According to r2SCAN, CaFeO3 (Pnma) (remark: the magnetic order is undecided) has a total magnetic moment per atom of 0.78 μB/atom.
According to r2SCAN+rVV10, the radium indium lead hydride RaInPbH (Pmn21) has a total magnetic moment per atom of 0.00 μB/atom.
According to PBE, the technetium ruthenium silicide TcRuSi2 (Fm-3m) has a total magnetic moment per atom of 0.00 μB/atom.
According to r2SCAN, intermetallic ScNiAl (Pnma) has a total magnetic moment per atom of 0.00 μB/atom.
At the PBE level, the lithium beryllium hydride LiBeH3 (C2/c) shows a total magnetic moment per atom of 0.00 μB/atom.
According to rev-vdW-DF2, tellurium dioxide (TeO2) (P21/c) has a total magnetic moment per atom of 0.00 μB/atom.
At the rev-vdW-DF2 level, the calcium lead arsenide CaPb2As2 (R-3m) shows a total magnetic moment per atom of 0.00 μB/atom.
According to r2SCAN+U, the strontium iron molybdenum oxide Sr4Fe3MoO12 (Cm) has a total magnetic moment per atom of 0.00 μB/atom.
At the r2SCAN level, BYNO (Ba2YNbO6) (Fm-3m) shows a total magnetic moment per atom of 0.00 μB/atom.
According to r2SCAN, MoO3 (R3c) has a total magnetic moment per atom of 0.00 μB/atom.
According to r2SCAN+rVV10, Na2CuSbBr6 (R3) has a total magnetic moment per atom of 0.00 μB/atom.
At the PBE level, BaHgGe2Se6 (C2) shows a total magnetic moment per atom of 0.00 μB/atom.
According to PBE, intermetallic Mg2Au3Ga (P-3m1) has a total magnetic moment per atom of 0.00 μB/atom.
At the PBE level, SnSe2 (I4/mcm) shows a total magnetic moment per atom of 0.00 μB/atom.
At the PBEsol level, NaInSe2 (I-42d) shows a total magnetic moment per atom of 0.00 μB/atom.
According to r2SCAN, intermetallic LuYMn4 (F-43m) has a total magnetic moment per atom of 0.00 μB/atom.
According to HSE06, LiMg2AlTe4 (Pc) has a total magnetic moment per atom of 0.00 μB/atom.
At the r2SCAN level, the magnesium hafnium selenide MgHf4Se8 (R-3m) shows a total magnetic moment per atom of 0.00 μB/atom.
According to r2SCAN+rVV10, MnGeF6 (R-3) has a total magnetic moment per atom of 0.00 μB/atom.
According to PBE, the mercury molybdenum fluoride HgMoF3 (Pm-3m) has a total magnetic moment per atom of 0.00 μB/atom.
According to r2SCAN+rVV10, Ca3Y8N9H2 (C2/m) has a total magnetic moment per atom of 0.00 μB/atom.
According to r2SCAN+U, PbMn3O4 (I-42m) (remark: the magnetic order is undecided) has a total magnetic moment per atom of 0.00 μB/atom.
At the PBEsol level, the sodium zinc selenide Na2ZnSe2 (Ibam) shows a total magnetic moment per atom of 0.00 μB/atom.
According to r2SCAN, Li4CoFeO6 (Cm) has a total magnetic moment per atom of 0.00 μB/atom.